Calculated properties

compound	case	functional	remark	SD of vertical charge transition level from E<sub>VBM</sub> across defect sites (q: -1 → 0) [eV]	SD of vertical charge transition level from E<sub>VBM</sub> across defect sites (q: -1 → -2) [eV]	SD of vertical charge transition level from E<sub>VBM</sub> across defect sites (q: -2 → -1) [eV]
amorphous Y<sub>2</sub>O<sub>3</sub>	Ga incorporated on the Y site	HSE06	this method missed its lab check; a learned potential made the glass	0.48	0.38	0.22